Task: estimate the r²SCAN+U result for CrOF in P2_1/c, #14.
Answer: E_above_hull 69 meV atom⁻¹ and ρ_calc 4.63 g/cm3